## BaAgPdRuO5 [Pmmm]
r²SCAN results
net moment: 0.00 μB per formula unit

## AlSiCN [P3m1]
HSE06 results
total spin moment: 0.00 μB/formula unit

## SrCd15Zn16Se32 [I-4m2]
HSEsol results
total spin moment per formula unit: 0.00 μB

## La₄Fe₃O₁₂ [P1̄]
r2SCAN+U results
total magnetic moment: 12.00 μB per formula unit